Simulation summary

* AgAl (P3m1): DFT-PBEsol Drude plasma energy (mean over directions) 6.833 eV, Drude plasma energy (in the basal plane) 6.951 eV, Drude plasma energy (along c) 6.593 eV, resistivity times mean free path, ρλ (mean over directions) 11.41 10⁻¹⁶ Ω m², resistivity times mean free path, ρλ (in the basal plane) 10.99 10⁻¹⁶ Ω m², resistivity times mean free path, ρλ (along c) 12.37 10⁻¹⁶ Ω m²